## tetragonal Mo5W4Al (P4/mmm)
GGA-PBEsol results
unit cell volume (10 atoms): 154.1 Å³
volume per atom: 15.41 Å³

## Sr5PbIr4O18 (P1)
r²SCAN results
unit cell volume: 822.6 Å³
number of atoms in the cell: 56
volume per atom: 14.69 Å³

## triclinic Mo2NbLa2TlO12 (P-1)
r²SCAN results
conventional cell volume: 1097 Å³
number of atoms in the cell: 72

## rhombohedral TlKO2 (R-3m)
LDA results
volume of the unit cell (hexagonal axes, 12 atoms): 181.8 Å³

## hexagonal Zr3Sc (P63/mmc)
r²SCAN results
unit cell volume (Z = 2): 188.5 Å³

## Ca8Pd6CuAg (Fmm2)
GGA-PBEsol results
cell volume V: 1472 Å³
number of formula units Z: 4
volume per atom: 23.00 Å³

## trigonal SnCu2S3 (P-3m1)
GGA-PBEsol results
cell volume: 98.07 Å³
number of atoms in the cell: 6

## monoclinic Ge3Si2C (Cm)
PET-OMat-S (machine-learned potential) results
unit-cell volume: 215.3 Å³
number of formula units Z: 2

## tetragonal Ga2SbAs (P-4m2)
r²SCAN results
unit cell volume: 206.0 Å³
number of formula units Z: 2

## Mg6Ir2B (Pmm2)
r²SCAN results
cell volume V (Z = 1): 162.9 Å³

## rhombohedral Co3CaSiGe3O12 (R-3)
HSE06 results
volume of the conventional unit cell (hexagonal axes, 60 atoms): 556.6 Å³

## triclinic C15H12Cl2O2 (P-1)
r2SCAN+rVV10 results
unit cell volume (62 atoms): 634.3 Å³

## tetragonal AlLi2BTe4 (I-4)
B3LYP results
conventional cell volume: 443.7 Å³
number of atoms in the cell: 16

## HfZrTi2Ni4Si4 (Cm)
r²SCAN results
volume of the unit cell: 349.5 Å³
number of formula units Z: 2

## tetragonal ZnBr2 (I-42d)
r²SCAN results
conventional cell volume: 360.2 Å³
number of atoms in the cell: 12

## monoclinic C6H6ClNO (P21)
rVV10 results
cell volume: 301.5 Å³
number of atoms in the cell: 30

## trigonal Mg2Cd4S3Se3 (P-3m1)
r²SCAN results
cell volume V: 249.3 Å³
number of atoms in the cell: 12

## PtTe2 (C2/m)
LDA results
volume of the unit cell: 153.9 Å³
number of formula units Z: 2

## tetragonal MgCu2SiTe4 (I-4)
r2SCAN+rVV10 results
conventional cell volume: 438.7 Å³
number of atoms in the cell: 16

## rhombohedral FeTi3P6O24 (R3)
r2SCAN+U results
cell volume V (hexagonal axes, Z = 3): 1385 Å³

## Cu2InAlOSe3 (P1)
optB88-vdW+U results
volume of the conventional unit cell (Z = 1): 163.9 Å³

## 2H-WSSe (P63mc)
PET-MAD-S 1.6+D3(BJ) (machine-learned potential) results
cell volume: 115.4 Å³
number of atoms in the cell: 6
volume per atom: 19.24 Å³

## Ba4N2HI (R-3m)
PBE0+SOC results
conventional cell volume (hexagonal axes, 24 atoms): 666.0 Å³

## CrSi (P213)
r²SCAN results
conventional cell volume (Z = 4): 94.67 Å³
volume per atom: 11.83 Å³